Simulation summary

Crystal	Symmetry	Case	Method	Remark	Result
Cu3Au(111) in contact with NbB(010)	-	-	r2SCAN+rVV10	-	interfacial cleavage energy 3.56 J m⁻²; work of adhesion (capped at twice the metal surface energy) 3.26 J m⁻²; wetting angle 0 degrees; vertical distance across the interface 2.21 Å
VCrInF6	P312, trigonal	-	HSE06	-	theoretical band gap 2.37 eV
SrUMoO6	C2/c	-	HSE06	-	theoretical min. direct gap 1.85 eV
Co2Sc3Ge3(010) surface	Cmcm, orthorhombic	without spin polarization	PBEsol	-	specific surface energy 1.26 J m⁻²
gold monofluoride (AuF)	P21/m, monoclinic	-	r2SCAN+rVV10	-	interband imaginary permittivity ε″ at 0.5 eV 4.7; interband imaginary permittivity ε″ at 0.75 eV 4.1; interband imaginary permittivity ε″ at 1 eV 3.8; interband imaginary permittivity ε″ at 1.25 eV 4.1; interband imaginary permittivity ε″ at 1.5 eV 4.9; interband imaginary permittivity ε″ at 2 eV 8.4
half-Heusler BiCuMg	F-43m, cubic	-	r2SCAN	-	energy below which phonons contribute half of the electrical resistivity at 77 K 9.1 meV
NpHCl2	P63/mmc, hexagonal	-	r2SCAN+rVV10	-	nearest-neighbour Np–H distance 2.25 Å; nearest-neighbour Np–Cl distance 2.87 Å
ZnSnxSi1−xAs2 (x = 0.5)	I-42d, tetragonal	configurationally random alloy	r2SCAN+rVV10	-	heat of formation -0.25 eV per atom
ZrSc2Sr3As6	C2/m, monoclinic	-	r2SCAN+rVV10	-	bare Drude plasma energy 3.11 eV; minimum principal-axis bare plasma energy ħω_p,min 2.48 eV; energy of the lowest-lying plasmon 15.33 eV; solar absorptance αs (opaque) 61 %; T_lum (film thickness 10 nm) 44 %; hyperbolic window width 0.00 eV
La8RhGa2	C2/m	-	r2SCAN	-	worst-axis ρ0λ 30.7 ×10⁻¹⁶ Ω m²
IrGaInO6	P-31c, trigonal	-	r2SCAN	without LO-TO splitting	highest-frequency Γ mode without LO–TO splitting 736 cm^-1
Bi3AsS6	P21/m, monoclinic	-	HSE06+SOC	-	largest principal value of the undoped σ/τ tensor at 600 K 0.0027 ×10¹⁸ per Ω m s; largest principal value of the undoped σ/τ tensor at 900 K 0.088 ×10¹⁸ per Ω m s; undoped electrical conductivity over relaxation time along the second principal axis at 600 K 0.00048 ×10¹⁸ per Ω m s; undoped electrical conductivity over relaxation time along the second principal axis at 900 K 0.014 ×10¹⁸ per Ω m s; intrinsic conductivity per relaxation time σ/τ at 600 K along the least conductive axis 0.00030 ×10¹⁸ per Ω m s; intrinsic conductivity per relaxation time σ/τ at 900 K along the least conductive axis 0.0082 ×10¹⁸ per Ω m s
ordered Mg0.5Cd0.25Zn0.25O	I-42m, tetragonal	-	HSE06	-	Debye temperature from elastic constants 420.8 K
Sc3Ba4O10(101) surface	I4/mmm, tetragonal	top layer ScO, then O, ScO, O and Ba and, on the other side, top layer O, then ScO, O and Ba	r2SCAN	-	averaged surface energy E_surf 0.86 J m⁻²; half the trace of the mean surface stress tensor (tensile positive) 0.8 N/m
C4H10K2O12P4Zn2	P-1, triclinic	-	r2SCAN+rVV10	-	mn* at 21° to the bc-plane normal 0.60 m₀; electron effective mass me* at 17° to [11−1] 0.77 m₀; electron effective mass me* at 14° to [011] 0.84 m₀
Cu3Na2Ge4O12	P-1, triclinic	temperature: 600 K	r2SCAN	-	κ_lat 1.8 W/(m K); lattice contribution to thermal conductivity in the isotopically pure limit 1.8 W/(m K); κ_lat (grain size 100 nm) 1.6 W/(m K); lattice heat diffusivity 0.58 mm²/s; CV 3.10 MJ/(m³ K); heat-capacity-weighted anharmonic linewidth (% of frequency) 6.7
BiAcOSe2	P4/nmm, tetragonal	-	r2SCAN+rVV10	-	average volume of bismuth atoms by Bader partitioning 25.1 Å3; average volume of actinium atoms by Bader partitioning 22.9 Å3; average volume of oxygen atoms by Bader partitioning 13.8 Å3; average volume of selenium atoms by Bader partitioning 34.1 Å3
IrCu7Zn3	Cm	-	r2SCAN	-	mean net atomic charge of Ir from Bader analysis -0.80 e; mean net atomic charge of Cu from Bader analysis -0.01 e; mean net atomic charge of Zn from Bader analysis 0.28 e
MgAg2SiTe4	I-42m, tetragonal	H in an interstitial position	r2SCAN+rVV10 with HSE06 band edges	-	trap level Et − Ev (+/−) 0.51 eV; trap depth Ec − Et (+/−) 0.91 eV
HgAgCl4	P21/c, monoclinic	-	r2SCAN+rVV10	-	magnitude of the Ag spin magnetic moment with spin-orbit coupling 0.37 μ_B
V3Hf2TlO12	R-3c, rhombohedral	-	r2SCAN	-	elastic shear modulus 37 GPa; Young's modulus (Y) 100 GPa
Ba5GeBr5	C2/m, monoclinic	-	r2SCAN+rVV10	-	hyperbolic window width 0.00 eV; mean imaginary part of the interband dielectric function from 800 to 2500 nm 2.5
MgCdGe2P4	I-4	on the lattice of MgCdSi2P4	PBEsol	doubtful	mean high-frequency relative permittivity 10.79; orientationally averaged refractive index in the long-wavelength limit 3.285
AgGeBO4	I-4	-	r2SCAN	signs depend on the cell's orientation	electro-optical coefficient r13 -1.00 pm/V; electro-optical coefficient r51 -0.97 pm/V; electro-optical coefficient r63 0.85 pm/V; electro-optical coefficient r41 0.24 pm/V